Calculated properties

## Fe6 O34 P8 Rb7 Sm1 (P1̄)
r²SCAN+U results
remark: 4f levels left out
energy above hull (E_hull): 0.0 meV per atom
mass density: 3.75 g/cm³
total mag. moment w/o 4f contribution: 0.00 μB per formula unit

## Ba3 Sn5 (Fdd2)
r2SCAN meta-GGA results
free-carrier plasma frequency: 0.93 eV
root-mean-square Fermi velocity: 2.05 ×10⁵ m/s
ρλ: 136 ×10⁻¹⁶ Ω m²
min. plasma freq.: 0.55 eV
maximum plasma frequency: 1.10 eV
product of resistivity and electron mean free path along the most favourable axis: 102 ×10⁻¹⁶ Ω m²

## Al2 Fe1 Ti1 (F4̄3m)
r2SCAN meta-GGA results
modulus of rigidity (G): 61.9 GPa
Young modulus: 156 GPa
transverse contraction ratio: 0.26
mass density: 4.76 g/cm³
hydrostatic bulk modulus: 110 GPa
Ranganathan–Ostoja-Starzewski anisotropy index: 2.9

## plumbic oxide (Pnma)
r2SCAN meta-GGA results
remark: may be too low, without LO-TO splitting
phonon cutoff frequency: 566 cm⁻¹

## Nb3CuAu2Zn6 (Cmmm), -1.2% uniaxial strain along [010]
HISS+SOC results
near-Fermi-level density of states (DOS, window half-width ≈ 0.4 eV): 0.301 states/eV per atom
strain energy per atom: 0.735 meV per atom
uniaxial normal stress (compression negative): -1.086 GPa

## spinel CdSc₂S₄
optB86b-vdW results
E_form: -1.66 eV/atom

## MgAgAu14 (P4/mmm)
r²SCAN+rVV10, from the optical spectrum results
ω_p,intra: 7.46 eV

## Bi1 La1 Sn1 (Cmcm)
r²SCAN+rVV10 results
interband ε_2 averaged over 800–2500 nm: 27